CaPr2YZn2 (space group #123), element: Ca
functional: PBEsol, harmonic
PBEsol rms displacement of Ca along one axis at 298 K: 0.130 Å